Q: What does r2SCAN+rVV10 give for K2AgIrBr6 in R-3?
A: The m*_DOS (electrons) is 1.4 m0, the 300 K effective density of conduction-band states NC is 4.2e+19 per cm³, the energy distance from the lowest conduction band to the next is 1.40 eV, the hole eff. mass is 2.3 m0, the hole DOS effective mass is 4.5 m0 and the VB effective density of states at 300 K is 2.4e+20 per cm³.

Task: estimate the r2SCAN+rVV10 result for rhombohedral rubidium potassium sodium bromide (Rb3K4NaBr8) in #166.
Answer: m*_DOS (electrons) 0.38 m0, 300 K effective density of conduction-band states NC 5.9e+18 per cm³, energy distance from the lowest conduction band to the next 1.20 eV, hole eff. mass 3.1 m0, hole DOS effective mass 5.6 m0 and VB effective density of states at 300 K 3.3e+20 per cm³

Q: What does r2SCAN+rVV10 give for monoclinic C14H15NOS in #7?
A: The m*_DOS (electrons) is 4.0 m0, the 300 K effective density of conduction-band states NC is 2e+20 per cm³, the energy distance from the lowest conduction band to the next is 0.00 eV, the hole eff. mass is 6.6 m0, the hole DOS effective mass is 5.5 m0 and the VB effective density of states at 300 K is 3.3e+20 per cm³.

Q: What does r2SCAN+rVV10 give for Cs2Ce2S5 in Cmce?
A: The m*_DOS (electrons) is 12 m0, the 300 K effective density of conduction-band states NC is 1.1e+21 per cm³, the energy distance from the lowest conduction band to the next is 0.00 eV, the hole eff. mass is 1.8 m0, the hole DOS effective mass is 4.6 m0 and the VB effective density of states at 300 K is 2.5e+20 per cm³.

Q: What does r2SCAN meta-GGA give for orthorhombic barium copper chromium sulfide (BaCuCrS3) in #63?
A: The m*_DOS (electrons) is 1.7 m0, the 300 K effective density of conduction-band states NC is 5.4e+19 per cm³, the energy separation to the next conduction band of the same spin is 0.36 eV, the energy separation to the opposite-spin conduction band minimum is 0.81 eV, the hole eff. mass is 0.97 m0 and the hole DOS effective mass is 1.0 m0.

Task: estimate the r2SCAN meta-GGA result for Tl3CrNp2S6 in C2/m.
Answer: m*_DOS (electrons) 3.5 m0, 300 K effective density of conduction-band states NC 1.6e+20 per cm³, energy separation to the next conduction band of the same spin 0.07 eV, hole eff. mass 4.0 m0, hole DOS effective mass 4.8 m0 and VB effective density of states at 300 K 2.6e+20 per cm³

Q: What does r2SCAN meta-GGA give for cubic cesium palladium cadmium hydride (Cs2PdCdH6) in #225?
A: The m*_DOS (electrons) is 6.7 m0, the 300 K effective density of conduction-band states NC is 4.3e+20 per cm³, the energy distance from the lowest conduction band to the next is 0.00 eV, the hole eff. mass is 0.27 m0, the hole DOS effective mass is 0.83 m0 and the VB effective density of states at 300 K is 1.9e+19 per cm³.

Task: estimate the r2SCAN+rVV10 result for C25H20N2O8 in P1.
Answer: m*_DOS (electrons) 8.0 m0, 300 K effective density of conduction-band states NC 5.7e+20 per cm³, energy distance from the lowest conduction band to the next 0.03 eV, hole eff. mass 3.5 m0, hole DOS effective mass 4.4 m0 and VB effective density of states at 300 K 2.3e+20 per cm³

Task: estimate the r2SCAN+U result for monoclinic niobium vanadium oxide (NbV3O8) in #8.
Answer: m*_DOS (electrons) 13 m0, 300 K effective density of conduction-band states NC 1.2e+21 per cm³, energy separation to the next conduction band of the same spin 0.16 eV, hole eff. mass 28 m0, hole DOS effective mass 15 m0 and VB effective density of states at 300 K 1.4e+21 per cm³

Task: estimate the r2SCAN meta-GGA result for CaHfSiO5 in C2/c.
Answer: m*_DOS (electrons) 0.94 m0, 300 K effective density of conduction-band states NC 2.3e+19 per cm³, energy distance from the lowest conduction band to the next 0.12 eV, hole eff. mass 1.6 m0, hole DOS effective mass 9.9 m0 and VB effective density of states at 300 K 7.8e+20 per cm³

Task: estimate the r2SCAN meta-GGA result for rhombohedral Rb2Pt(OH)6 in #148.
Answer: m*_DOS (electrons) 2.3 m0, 300 K effective density of conduction-band states NC 9e+19 per cm³, energy distance from the lowest conduction band to the next 0.72 eV, hole eff. mass 9.7 m0, hole DOS effective mass 20 m0 and VB effective density of states at 300 K 2.3e+21 per cm³

Q: What does r2SCAN+rVV10 give for orthorhombic SiSF2 in #52?
A: The m*_DOS (electrons) is 3.6 m0, the 300 K effective density of conduction-band states NC is 1.7e+20 per cm³, the energy distance from the lowest conduction band to the next is 0.00 eV, the hole eff. mass is 2.1 m0, the hole DOS effective mass is 2.6 m0 and the VB effective density of states at 300 K is 1.1e+20 per cm³.